We ran r²SCAN + SOC on FrGeH3 in #31 and found that its valence-band spin-splitting energy is 13 meV, its valence-band spin-splitting coefficient α is 0.29 eV Å, its magnitude of the conduction-band spin splitting is 2 meV and its spin-splitting strength α in the conduction band is 0.18 eV Å.
When the bismuth(01-12)/indium monoselenide monolayer contact is calculated with r²SCAN+rVV10 with HSE06 band edges (remark: this method failed a lab check: a barrier's change between two contacts, against spectra), the n-type Schottky barrier is 0.162 eV and the p-type Schottky barrier is 2.25 eV.
When TiSnS3Se in #8 is calculated with PBEsol+DMFT, the largest paramagnetic-state d-shell local moment at long times is 0.063 Bohr magnetons, the max. d-shell μ_inst is 1.424 Bohr magnetons and the quasiparticle mass enhancement is 1.027.
We ran r²SCAN+rVV10 on La6FeBi2 in #189 and found that its La–Fe nearest-neighbor distance is 2.98 angstrom and its La–Bi nearest-neighbor distance is 3.40 angstrom.
When an Y2NiInGe5(1 1 3) slab in #38 (spin-paired calculation) is calculated with DFT-r2SCAN, the surface formation energy is 0.89 J m⁻².
We ran DFT-HSE06 on the point defect V_O in a-N18.18O45.45Si36.36 (site-to-site average) (remark: this method missed its lab check in oxides; a learned potential made the glass; HSE06 spreads holes too much in silica; only 1 of 6 sites gave a value) and found that its vertical defect level above E_v, charge state +1 to +2 is -1.10 eV, its E_C − E_t, vertical transition +1 → +2 is 6.18 eV, its vertical defect level above E_v, charge state 0 to -1 is 6.68 eV and its E_C − E_t, vertical transition 0 → -1 is -0.73 eV.
We ran DFT-HSE06 on Sc2Ti2O5S2 in #139 and found that its computed E_gap is 1.60 eV.
We ran PBEsol+DMFT on Co3CuAl2 in #156 (at p = 3 GPa) and found that its largest paramagnetic-state d-shell local moment at long times is 0.531 Bohr magnetons, its max. d-shell μ_inst is 1.508 Bohr magnetons and its quasiparticle mass enhancement is 1.804.